DFT results

formula, space group, theory, μ0M [T], P(EF) [%]
CoMn₂Ti₃, P4/mmm, r2SCAN meta-GGA, 0.089, -73